First-principles data

Li2CuCdCl6 (C2/c) | r²SCAN+U | opposite-spin valence band edge below the VBM 0.14 eV | width of the fully spin-polarized energy window above the CBM 3.15 eV
ScZrZnAl (No. 99) | r2SCAN meta-GGA | Sc–Zn nearest-neighbor distance 2.83 Å | Zr–Zn nearest-neighbor distance 2.90 Å | Sc–Al nearest-neighbor distance 2.93 Å
MoMnP (No. 62) | PBEsol+DMFT at 600 K with a fixed double counting | smaller of the magnetic-ion shares of the valence and conduction band edge states in DMFT, taken as 0 when no gap exists or a wide band sets it 0.00 %
AgInTeSe (No. 9), hole transport | r²SCAN+SOC (remark: The undoped crystal's own electrons and holes change the coefficient by 10 μV/K or more up to 10¹⁸ per cm³ at 600 K and up to 10¹⁹ at 900 K, and the second set's often at heavier doping and lower temperature too. Those values, of which some even have their sign reversed, hang on the gap, and on giving electrons and holes the same relaxation time. r2SCAN usually makes a gap too narrow. HSE06 gives these bands a gap of 0.81 eV) | Seebeck coefficient α for a doping density of 1e+18/cm³ at room temperature 404 μV/K | Seebeck coefficient α for a doping density of 1e+19/cm³ at room temperature 230 μV/K | Seebeck coefficient α for a doping density of 1e+20/cm³ at room temperature 115 μV/K | Seebeck coefficient α for a doping density of 1e+21/cm³ at room temperature 43 μV/K